First-principles data

Crystal, Symmetry, System, Method, Remark, Result
cesium zinc zirconium sulfide Cs₂ZnZrS₄, Fddd, -, r2SCAN+rVV10, -, enthalpy of formation -1.51 eV/atom
Mn3Ni2, P4/mmm, "(110) surface, 7.8 Å film", HSE06 hybrid DFT, -, electron work function 3.88 eV
Li₂GeVO₅, P4/nmm, -, r2SCAN+U, -, ratio of bulk to shear moduli (K/G) 1.84; longitudinal sound velocity 6.88 km s⁻¹; transverse wave speed c_T 3.86 km s⁻¹; average acoustic velocity 4.29 km s⁻¹; θ_D 582 K; lower limit of lattice thermal conductivity 1.7 W/m-K
Sc6BiSb2As3, C2/m, -, r2SCAN meta-GGA, "metallic, and in good metals electrons carry most of the heat", ratio of bulk to shear moduli (K/G) 1.68; longitudinal sound velocity 5.01 km s⁻¹; transverse wave speed c_T 2.89 km s⁻¹; average acoustic velocity 3.21 km s⁻¹; θ_D 335 K; lower limit of lattice thermal conductivity 0.74 W/m-K
intermetallic BaLaAu₂, P2₁/m, -, r2SCAN meta-GGA, -, modulus of the lanthanum nuclear quadrupole coupling e²Qq/h 29.4 MHz; position of the highest-frequency peak in the lanthanum NQR spectrum 6.19 MHz
intermetallic Y₂AgAu, P4/mmm, -, r2SCAN meta-GGA, -, real dielectric function ε_1(633 nm) -4.3; ε″(633 nm) 5.8
Ge₃PbC₄, Pm, -, GFN1-xTB (tight binding), -, lowest zone-centre optic mode frequency (negative when imaginary) 37.04 cm-1
C2H10F7N2Ta, C2/c, -, r2SCAN+rVV10, -, ratio of bulk to shear moduli (K/G) 2.80; longitudinal sound velocity 3.38 km s⁻¹; transverse wave speed c_T 1.66 km s⁻¹; average acoustic velocity 1.86 km s⁻¹; θ_D 265 K; lower limit of lattice thermal conductivity 0.85 W/m-K
intermetallic SrAg₉Zn₃, P1̄, "neutral Srᵢ center, 26-site supercell, all Δμ = 0 relative to the elemental phases", HSE06 hybrid DFT, doubtful: it includes the strain energy of another functional's geometry, energy of formation 2.38 eV
manganese iron silicide MnFeSi₂, Fm3̄m, -, r2SCAN meta-GGA, -, K_0 262 GPa
ruthenium platinum phosphide RuPtP, F4̄3m, "(110) face, 15.7 Å slab", DFT-LDA, doubtful: it includes the strain energy of another functional's geometry, γ_surf 2.17 J/m^2
intermetallic Cr₆Pt, C2/m, -, r2SCAN meta-GGA, -, largest local moment 3.10 Bohr magnetons; saturation magnetization 0.00 T; abs((N_↑ − N_↓)/(N_↑ + N_↓)) at E_F 0.00 %
(100)-oriented intermetallic V₃CrMn₄ surface, P4/mmm, "top layer 4 Mn, then V₃Cr and, on the other side, top layer V₃Cr, then 4 Mn", r2SCAN meta-GGA, -, surface energy γ̄ (mean of top and bottom surfaces) 2.13 J/m^2; average isotropic surface stress (positive = tensile) 1.0 N/m
intermetallic Zr₂TiPd, P4/mmm, -, r2SCAN meta-GGA, -, mean Bader charge on zirconium atoms 0.69 e; mean Bader charge on titanium atoms 0.23 e; mean Bader charge on palladium atoms -1.61 e
(100)-oriented SmBS₃ surface, Pna2₁, "top layer a half-occupied layer of S, then Sm, B, S, S, S, S, B, Sm and 2 S, from the bulk band edges", HSE06 hybrid DFT, 4f levels left out, surface electron affinity χ 3.28 eV
Co2Ni2InSb, P-6m2, "(11-20) surface, 6.4 Å film", GGA-PBEsol, not the ground state, γ_surf 1.38 J/m^2